DFT results

| Compound | Space group | Case | Method | Remark | Result |
|---|---|---|---|---|---|
| ZnInGaSe4 | I-4 | electrons | HSE06 with spin–orbit coupling | - | (S²σ/τ)_max at T = 300 K 1.6 ×10¹⁰ W/(m K² s); (S²σ/τ)_max at T = 600 K 4.3 ×10¹⁰ W/(m K² s); (S²σ/τ)_max at T = 900 K 7.6 ×10¹⁰ W/(m K² s) |
| defect spinel Zn2Ti3O8 | - | negative charge carriers (e⁻) | HSE06 with spin–orbit coupling | - | (S²σ/τ)_max at T = 300 K 3.6 ×10¹⁰ W/(m K² s); (S²σ/τ)_max at T = 600 K 8.7 ×10¹⁰ W/(m K² s) |
| orthorhombic InTaO4 | Cmmm | hole transport | r²SCAN with spin–orbit coupling | - | (S²σ/τ)_max at T = 300 K 5.6 ×10¹⁰ W/(m K² s); (S²σ/τ)_max at T = 600 K 21 ×10¹⁰ W/(m K² s); (S²σ/τ)_max at T = 900 K 43 ×10¹⁰ W/(m K² s) |
| monoclinic Ca2Nb2O7 | P2_1 | negative charge carriers (e⁻) | r²SCAN with spin–orbit coupling | - | max. power factor/τ (Seebeck magnitude ≥ 100 μV/K, T = 300 K) 4.4 ×10¹⁰ W/(m K² s) |
| orthorhombic antiperovskite Ca3GeO | Pnma | hole transport | HSE06 with spin–orbit coupling | - | max. power factor/τ (Seebeck magnitude ≥ 100 μV/K, T = 600 K) 21 ×10¹⁰ W/(m K² s) |
| cubic SrSc2O4 | Fd-3m | hole transport | HSE06 with spin–orbit coupling | - | (S²σ/τ)_max at T = 300 K 36 ×10¹⁰ W/(m K² s); (S²σ/τ)_max at T = 600 K 56 ×10¹⁰ W/(m K² s); (S²σ/τ)_max at T = 900 K 58 ×10¹⁰ W/(m K² s) |
| orthorhombic Bi2WO6 | Pca2_1 | hole transport | r²SCAN with spin–orbit coupling | - | (S²σ/τ)_max at T = 300 K 8.5 ×10¹⁰ W/(m K² s); (S²σ/τ)_max at T = 600 K 16 ×10¹⁰ W/(m K² s); (S²σ/τ)_max at T = 900 K 19 ×10¹⁰ W/(m K² s) |
| rhombohedral HgIn4As4Se | R3m | negative charge carriers (e⁻) | r²SCAN with spin–orbit coupling | The undoped crystal's own electrons and holes change the coefficient by 10 μV/K or more up to 10¹⁸ per cm³ at 600 K and up to 10¹⁹ at 900 K, and the second set's often at heavier doping and lower temperature too. Those values hang on the gap, and on giving electrons and holes the same relaxation time. r2SCAN can close a real gap | (S²σ/τ)_max at T = 600 K 1.6 ×10¹⁰ W/(m K² s); (S²σ/τ)_max at T = 900 K 3.3 ×10¹⁰ W/(m K² s) |